Cu4MnTe4 [No. 121] by PET-OMat-S (machine-learned potential) -> cell volume 426.5 Å³, number of formula units Z 2
Ba2TiMnO6 [No. 123] by DFT (PBEsol) (remark: not the ground state) -> cell volume 122.4 Å³, number of atoms in the cell 10
KAsP2S6 [P21] by r2SCAN+rVV10 -> cell volume (20 atoms) 480.6 Å³, volume per atom 24.03 Å³
Sc3Mg3Pd2 [P-62m] by r2SCAN meta-GGA -> cell volume (Z = 1) 164.6 Å³
In2S3 [No. 160] by r2SCAN+rVV10 -> cell volume (hexagonal axes) 358.8 Å³, number of atoms in the cell 15, volume per atom 23.92 Å³
CsRbCdZrO4 [No. 82] by r2SCAN+D3(BJ) -> cell volume 333.4 Å³, number of formula units Z 2
Zn2ScO2N [No. 166] by HSE06+D3 -> cell volume (hexagonal axes, Z = 3) 207.0 Å³, volume per atom 11.50 Å³
Cs2SnP2Se6 [No. 14] by PBE0 -> cell volume 1566 Å³, number of formula units Z 4
Ca2Rh3Pt [R-3m] by optB88-vdW -> cell volume (hexagonal axes) 326.5 Å³, number of atoms in the cell 18
K2GeBr4 [No. 139] by HSE06 hybrid DFT -> cell volume 502.0 Å³, number of atoms in the cell 14
Rb2H2S [No. 139] by PET-OMAD-S (machine-learned potential) -> cell volume 223.8 Å³, number of atoms in the cell 10, volume per atom 22.38 Å³
InSeCl [No. 14] by r2SCAN+rVV10 -> cell volume 317.6 Å³, number of formula units Z 4
AgIn3Te5 [No. 146] by r2SCAN+rVV10 -> cell volume (hexagonal axes, 108 atoms) 3700 Å³
CoPt2PdSi4 [Pm] by PET-OMat-S (machine-learned potential) -> cell volume 114.5 Å³, number of formula units Z 1, volume per atom 14.32 Å³
MoNi4 [I4/m] by DFT (PBEsol) -> cell volume 112.2 Å³, number of atoms in the cell 10, volume per atom 11.22 Å³
TaCo2RhH [P4/mmm] by r2SCAN meta-GGA -> cell volume 52.80 Å³, number of atoms in the cell 5, volume per atom 10.56 Å³
TeF4 [No. 19] by MACE-MPA-0+D3(BJ) (machine-learned potential) -> cell volume 321.8 Å³, number of formula units Z 4
BaSr2Zr3O9 [No. 164] by r2SCAN meta-GGA -> cell volume 217.5 Å³, number of formula units Z 1, volume per atom 14.50 Å³
AlIrV2O8 [C2/m] by r2SCAN+U -> cell volume 275.5 Å³, number of formula units Z 2
BaAs2 [P6/mmm] by DFT (PBE) -> cell volume (3 atoms) 86.32 Å³, volume per atom 28.77 Å³
cubic perovskite BaTiO3 by PET-OMAD-S (machine-learned potential) -> cell volume (Z = 1) 62.78 Å³
Fe3Co4Ga [P4/mmm] by r2SCAN meta-GGA -> cell volume 91.76 Å³, number of formula units Z 1
TaVO5 [No. 2] by vdW-DF-C09 -> cell volume (Z = 2) 152.6 Å³, volume per atom 10.90 Å³
CaMgVI6 [No. 149] by HSE06+D3 -> cell volume 333.0 Å³, number of formula units Z 1, volume per atom 37.00 Å³
KLi2LaP2 [P-3m1] by HSE06 hybrid DFT -> cell volume 138.3 Å³, number of formula units Z 1, volume per atom 23.05 Å³
HgSTe4 [No. 59] by r2SCAN meta-GGA -> cell volume (12 atoms) 396.8 Å³
NaCuSe [No. 129] by LAK -> cell volume (6 atoms) 114.1 Å³
CSiO4 [No. 150] by DFT (PBEsol) -> cell volume 136.8 Å³, number of formula units Z 2
Sr2Mg3InSn4 [P-4m2] by r2SCAN meta-GGA -> cell volume 285.8 Å³, number of atoms in the cell 10, volume per atom 28.58 Å³
MgZnSe2 [No. 123] by DFT (PBEsol) -> cell volume (4 atoms) 77.27 Å³
GaSCl [No. 160] by r2SCAN+D3(BJ) -> cell volume (hexagonal axes) 208.6 Å³, number of formula units Z 3, volume per atom 23.18 Å³
LiCuAl2S4 [No. 82] by DFT (PBEsol) -> cell volume 298.7 Å³, number of atoms in the cell 16